DFT results

C18H48Si4Sn (R3) / r²SCAN+rVV10 / tin 5s occupation number per atom: 1.3 / VBM-referenced center of mass of the occupied Sn 5s partial DOS: -5.95 eV / tin 5p occupation number per atom: 2.9 / VBM-referenced center of mass of the occupied Sn 5p partial DOS: -0.62 eV / silicon 3p occupation number per atom: 2.1 / carbon 2p occupation number per atom: 3.5